DFT results

Q: What does r2SCAN+rVV10 give for P63/mmc Hf(10-11) on Fdd2 Sr3As4(110)?
A: The shortest film–substrate distance is 2.56 Å and the interface dipole potential is 0.736 eV.

Task: estimate the r2SCAN result for Pt3Sr on top of amorphous Al2O3 (remark: a learned potential made the glass).
Answer: work function of the separated electrode 2.42 eV and rigid work of separation 1.79 J/m2

Task: estimate the r2SCAN result for NiPdSi2 in Pmc21.
Answer: nickel 3d occupation number per atom 8.9, DOS-weighted average of E − EF over occupied Ni 3d states -3.04 eV, palladium 4d occupation number per atom 9.2, DOS-weighted average of E − EF over occupied Pd 4d states -4.68 eV, silicon 3p occupation number per atom 2.8 and DOS-weighted average of E − EF over occupied Si 3p states -4.63 eV

Task: estimate the r2SCAN+rVV10 result for FeSi (100) on MgTe (10-10).
Answer: ideal work of separation 1.10 J/m2, shortest film–substrate distance 2.56 Å and interface dipole potential -0.496 eV

Task: estimate the r2SCAN+rVV10 result for BeRbCsI4 in P21/m.
Answer: mean net atomic charge of Cs from Bader analysis 0.84 e, mean net atomic charge of Rb from Bader analysis 0.83 e, mean net atomic charge of Be from Bader analysis 1.62 e and mean net atomic charge of I from Bader analysis -0.82 e

Q: What does r2SCAN give for NaN3 in C2/m?
A: The VB1–VB2 splitting is 0.03 eV.

Task: estimate the r2SCAN result for Sn4ZnPd3Sr2 in P-4m2.
Answer: Sr 4d contribution to N(EF) in states per eV per Sr atom 0.41, Pd 4d contribution to N(EF) in states per eV per Pd atom 0.24, Zn 3d contribution to N(EF) in states per eV per Zn atom 0.012, Sn 5s contribution to N(EF) in states per eV per Sn atom 0.056 and Sn 5p contribution to N(EF) in states per eV per Sn atom 0.50

Q: What does r2SCAN+rVV10 give for Y6As3TeSe2 in C2/m?
A: The N(EF) with SOC is 0.35 per eV per atom.